Computed values

Within r2SCAN, CrAu6In (P4/mmm) is found to have a net magnetic moment of 0.00 μB/atom. Within r2SCAN, La2MgZn (P4/mmm) is found to have a permittivity at 633 nm (ε1) of -6.6 and a permittivity at 633 nm (ε2) of 21. MgHfPd2 (Fm-3m) was studied in r2SCAN (remark: metallic, and in good metals electrons carry most of the heat), where its bulk over shear modulus equals 3.11, its longitudinal sound speed equals 4.44 km/s, its transverse sound speed equals 2.11 km/s, its mean sound speed equals 2.37 km/s, its Debye temperature equals 275 K and its minimum lattice thermal conductivity equals 0.73 W/(m K). Within HSE06, SrPbMn2Cl8 (I-4m2) is found to have a calculated band gap of 4.74 eV. Within r2SCAN, LaMg2SnN (P4/mmm) is found to have a states at the Fermi level per eV per atom of its element (La 5d) of 0.044, a states at the Fermi level per eV per atom of its element (La 4f) of 0.031, a states at the Fermi level per eV per atom of its element (Sn 5s) of 0.004, a states at the Fermi level per eV per atom of its element (Sn 5p) of 0.12 and a states at the Fermi level per eV per atom of its element (N 2p) of 0.010. Within HSE06, KOs2O8 (P-1) is found to have a calculated band gap of 0.00 eV. indium mononitride was studied in PBEsol, where its bulk modulus equals 135 GPa. In the lab, it shows a bulk modulus of 140 GPa (wurtzite, X-ray). Within r2SCAN+U, ScTi3O6 (C2/m) is found to have a formation energy of -3.33 eV/atom. BiAlO4 (Cmmm) was studied in r2SCAN, where its electron Frohlich coupling equals 0.678, its electron polaron binding equals 49 meV, its electron polaron mass equals 0.20 m_e, its hole Frohlich coupling equals 1.95, its hole polaron binding equals 142 meV and its hole polaron mass equals 2.1 m_e. Within SCAN+rVV10, Hf2ZrCN2 (P3m1) is found to have a formation energy of -1.76 eV/atom. Ni7Zn (Fm-3m) was studied in HSE06, where its net magnetic moment equals 0.56 μB/atom. ordered BaW0.5Mo0.5O4 (I-4) was studied in r2SCAN, where its bulk over shear modulus equals 2.45, its longitudinal sound speed equals 4.18 km/s, its transverse sound speed equals 2.15 km/s, its mean sound speed equals 2.41 km/s, its Debye temperature equals 280 K and its minimum lattice thermal conductivity equals 0.72 W/(m K). MnIr4 (I4/m) was studied in PBEsol, where its phonon-limited resistivity at 300 K equals 20.0 μΩ cm. PdPtF8 (Imm2) was studied in PBEsol+DMFT, where its largest lasting moment of a d shell in the paramagnet equals 0.045 μB and its largest instantaneous moment of a d shell equals 1.044 μB. CsRbK2OBr2 (I4mm) was studied in r2SCAN+rVV10 shifted to the HSE06 gap, where its calculated onset above band gap equals 0.26 eV, its onset of direct absorption at 10 per μm equals 4.76 eV, its direct absorption at 589 nm equals 0.00 per μm and its efficiency of an ideal solar cell 0.5 μm thick by direct absorption equals 10.1 %. Mg3IrIn3Ge2 (P-62m) was studied in r2SCAN, where its permittivity at 633 nm (ε1) equals 7.2 and its permittivity at 633 nm (ε2) equals 29. Rb2PuSbTe4 (P2/m) was studied in r2SCAN+rVV10, where its energy above hull equals 5 meV/atom, its cohesive energy equals 3.30 eV/atom and its density equals 5.74 g/cm³. YCuAs2 (P4/nmm) was studied in r2SCAN, where its unscreened plasma energy of free electrons equals 5.31 eV, its least unscreened plasma energy over polarisations equals 1.19 eV, its lowest plasmon equals 16.96 eV, its sunlight absorbed by an opaque piece equals 46 %, its daylight through a 10 nm film equals 37 % and its width of hyperbolic range equals 0.99 eV. Electron transport in rocksalt lead monoselenide was studied in PBEsol on HSE06 bands+SOC (remark: The mobility isn't shown to be converged with the carriers' mesh of wavevectors; HSE06's gap is hardly wider than PBEsol's, or is narrower, as it can be where PBEsol inverts the bands. The scattering would then be that of the wrong states, so the values are doubtful), where its drift mobility at 300 K equals 1600 cm²/(V s), its weighted mobility at 300 K equals 190 cm²/(V s), its diffusion coefficient at 300 K equals 41 cm²/s, its momentum relaxation time at 300 K equals 82 fs, its conductivity mass at 300 K equals 0.092 m_e and its density of states mass of all valleys at 300 K equals 0.25 m_e. Within HSE06+SOC, hole transport in CuNbO3 (C2/m) (remark: The holes are so heavy that they may hop rather than move in bands, which the calculation assumes) is found to have a highest power factor over relaxation time (300 K) of 5.8 ×10¹⁰ W/(m K² s), a highest power factor over relaxation time (600 K) of 6.4 ×10¹⁰ W/(m K² s) and a highest power factor over relaxation time (900 K) of 6.4 ×10¹⁰ W/(m K² s). BiCrTe2 (R-3m) was studied in r2SCAN+rVV10, where its nearest neighbours (Cr–Te) equals 2.69 Å and its nearest neighbours (Bi–Te) equals 3.10 Å. Within HSE06, interstitial N in amorphous La2O3 (remark: this method failed its lab check; a learned potential made the glass) is found to have a standard deviation over sites of the transition level above valence band (+1/0) of 0.40 eV, a standard deviation over sites of the transition level above valence band (0/-1) of 0.25 eV, a standard deviation over sites of the transition level above valence band (-1/-2) of 0.27 eV, a standard deviation over sites of the transition level above valence band (-2/-3) of 0.16 eV, a standard deviation over sites of the transition level above valence band (+1/-1) of 0.28 eV and a standard deviation over sites of the transition level above valence band (-1/-3) of 0.18 eV. Rb2PmTbO4 (P2/m) was studied in r2SCAN shifted to the HSE06 gap, where its refractive index at 589 nm (perpendicular to the ab plane) equals 1.82, its refractive index at 589 nm (along b) equals 1.90 and its refractive index at 589 nm (along a) equals 1.90. Within BLYP, the (111) surface plane of CrIr3 (Pm-3m) (8.7 Å thick layer) is found to have a density of states within about 0.2 eV of the Fermi level of 1.114 states/eV per atom, a spin polarisation near the Fermi level of 12.62 % and a largest spin moment on one atom of 2.188 μB.